{"formula": "monolayer PdS2 on NbSe2", "xc": "r²SCAN+rVV10", "unrelaxed work of separation [J/m²]": 0.292, "spacing [Å]": 3.139, "work function of the contact [eV]": 5.776, "change of vacuum level on adding the sheet [eV]": -0.272}
{"formula": "TcP3", "sg": "Pnma", "xc": "DFT-r2SCAN", "electronic permittivity": 18.7, "ionic permittivity": 11.5, "refractive index": 4.32, "birefringence": 0.318, "reflectance below the gap": 0.390, "electronic polarisability [Å³ per formula unit]": 12.6}
{"formula": "CoPt3O8", "sg": "R-3m", "case": "T = 600 K", "xc": "r²SCAN+rVV10", "cubic forces at classical thermal displacements percent of harmonic": 16, "four phonon percent of heat carrying phonons scattering": 8, "tunnelling percent of conductivity": 1}
{"formula": "TaRuSi", "sg": "Ima2", "case": "neutral Ru-site vacancy (V_Ru), 4a site (0, 0, 0.33), Ru-rich conditions", "xc": "DFT-r2SCAN", "unrelaxed formation energy [eV]": 2.21, "change of net moment [μB]": 0.0}
{"formula": "ZnNi2IrO6", "sg": "R3", "case": "T = 600 K", "xc": "r²SCAN+U", "lattice thermal conductivity (a) [W/(m K)]": 3.4, "lattice thermal conductivity (b) [W/(m K)]": 3.4, "lattice thermal conductivity (c) [W/(m K)]": 3.3}
{"formula": "NH4Ga4F12", "sg": "P3m1", "case": "wavelength: 633, thickness: 10", "xc": "DFT-r2SCAN", "redness a*": 48, "yellowness b*": 61, "chroma C*": 77, "share of sunlight that a flat surface absorbs [%]": 53, "transmittance of daylight through a film 10 nm thick [%]": 98, "width of the hyperbolic range of photon energy [eV]": 0.00}
{"formula": "ordered In0.6Ga0.4P0.4Sb0.6", "sg": "R3m", "xc": "DFT-PBEsol", "formation energy [eV per atom]": -0.07}
{"formula": "NaPtAsS2", "sg": "P21", "case": "(001) surface, against: InP", "xc": "r²SCAN+rVV10", "surface semilocal ionisation energy [eV]": 4.53, "surface semilocal electron affinity [eV]": 2.61}
{"formula": "PdTe2Se", "sg": "P-1", "xc": "r²SCAN+rVV10", "formation energy [eV per atom]": -0.16}
{"formula": "Co10CuPd", "sg": "P-6m2", "case": "1 + 1 superlattice", "xc": "DFT-PBEsol", "density [g/cm³]": 9.682, "mean distance to the nearest neighbour [Å]": 2.425, "lattice constant a [Å]": 2.497, "lattice constant c [Å]": 24.12, "mean distance from Cu to its 12 nearest neighbours [Å]": 2.511, "mean distance from Pd to its 12 nearest neighbours [Å]": 2.567}
{"formula": "La3Al5", "sg": "Cmcm", "xc": "DFT-r2SCAN", "unscreened plasma energy of free electrons [eV]": 2.14, "least unscreened plasma energy over polarisations [eV]": 1.91, "lowest plasmon [eV]": 12.46, "sunlight absorbed by an opaque piece [%]": 45, "daylight through a 10 nm film [%]": 24, "width of hyperbolic range [eV]": 0.00}
{"formula": "PbSc2S4", "sg": "Pnma", "xc": "DFT-r2SCAN", "field gradient Vzz (Pb) [×10²¹ V/m²]": 2.28, "field gradient's asymmetry (Pb)": 0.20}